DFT results

WC run on ScYPtGa in Amm2 finished: unit cell volume (8 atoms) = 164.2 Å³, volume per atom = 20.52 Å³
r2SCAN+U run on FeAl3O6 in R32, #155 finished: unit cell volume (hexagonal axes, Z = 6) = 535.8 Å³
GFN1-xTB (tight binding) run on CSi7 in Pmm2, #25 finished: unit cell volume (Z = 1) = 150.5 Å³, volume per atom = 18.81 Å³
BEEF-vdW run on Ta3Mo2Rh in P4/mmm finished: unit cell volume (6 atoms) = 100.5 Å³
LDA run on NaScTe2 in R-3m, #166 finished: unit cell volume (hexagonal axes) = 322.7 Å³, number of atoms in the cell = 12
r2SCAN+rVV10 run on Re2Sb4O13 in P-1, #2 finished: unit cell volume = 590.9 Å³, number of formula units Z = 2
MACE-MPA-0 (machine-learned potential) run on Sn2BiNbO6 in P4/mmm finished: unit cell volume = 154.5 Å³, number of atoms in the cell = 10
GFN1-xTB (tight binding) run on Ga2Al2SbAs3 in P-4m2, #115 finished: unit cell volume = 190.9 Å³, number of formula units Z = 1
r2SCAN+rVV10 run on Li2In2GeS6 in Cc, #9 finished: unit cell volume = 986.5 Å³, number of atoms in the cell = 44
PBEsol run on La2Rh4Si4ON in P4/mmm, #123 finished: unit cell volume = 188.4 Å³, number of atoms in the cell = 12, volume per atom = 15.70 Å³
r2SCAN+rVV10 run on trigonal cesium antimony chloride in P-3m1, #164 finished: unit cell volume = 449.3 Å³, number of formula units Z = 1
vdW-DF run on Cd2HgS2Se in P3m1, #156 finished: unit cell volume = 174.7 Å³, number of atoms in the cell = 6
r2SCAN run on Co3Ni in P4/nmm finished: unit cell volume (8 atoms) = 85.84 Å³
r2SCAN run on Cr2Cu5Ga3 in R3m, #160 finished: unit cell volume (hexagonal axes) = 2022 Å³, number of formula units Z = 15
r2SCAN run on K2FeIO6 in R-3m finished: unit cell volume (hexagonal axes) = 799.8 Å³, number of atoms in the cell = 60
PBEsol run on TiW2MoSi8 in Cmmm, #65 finished: unit cell volume (Z = 2) = 323.0 Å³
PBE run on LaAl2Ge2 in P-3m1, #164 finished: unit cell volume (5 atoms) = 115.3 Å³
r2SCAN run on Al3InN4 in Pm-3m, #221 finished: unit cell volume = 76.71 Å³, number of formula units Z = 1
HSE06 run on Ba2CuO3 in Immm finished: unit cell volume = 203.8 Å³, number of formula units Z = 2, volume per atom = 16.98 Å³
PBEsol run on KLuS2 (potassium lutetium sulfide) in P6_3/mmc, #194 finished: unit cell volume = 191.5 Å³, number of atoms in the cell = 8, volume per atom = 23.94 Å³
HSE06 run on Ta in Pm-3n finished: unit cell volume (8 atoms) = 148.3 Å³
r2SCAN+rVV10 run on InGeTe in P3m1 finished: unit cell volume = 78.63 Å³, number of atoms in the cell = 3, volume per atom = 26.21 Å³
r2SCAN+rVV10 run on CsAg2Sc3Se6 in C2/m, #12 finished: unit cell volume = 615.8 Å³, number of atoms in the cell = 24
r2SCAN+rVV10 run on C7H6N2O5 in Cc finished: unit cell volume (Z = 4) = 760.8 Å³
PBE run on Ni2STe in P-6m2, #187 finished: unit cell volume (4 atoms) = 64.43 Å³, volume per atom = 16.11 Å³
r2SCAN run on ZrTiSn2S8 in C2/m finished: unit cell volume = 550.4 Å³, number of formula units Z = 2, volume per atom = 22.93 Å³
GFN1-xTB (tight binding) run on SnSi5 in I-4m2, #119 finished: unit cell volume = 280.7 Å³, number of atoms in the cell = 12
r2SCAN+U run on ZnFeSiO4·H2O in Cc, #9 finished: unit cell volume (Z = 4) = 386.8 Å³, volume per atom = 9.670 Å³
rev-vdW-DF2 run on NbSSe in R3m, #160 finished: unit cell volume (hexagonal axes, 9 atoms) = 185.7 Å³
SCAN+rVV10 run on Al5As2P3 in R3m, #160 finished: unit cell volume (hexagonal axes) = 637.9 Å³, number of formula units Z = 3
r2SCAN run on LiCu3ZnSi2S7 in Cc, #9 finished: unit cell volume (56 atoms) = 1010 Å³
r2SCAN+rVV10 run on AgIBr in Cmce finished: unit cell volume = 721.9 Å³, number of atoms in the cell = 24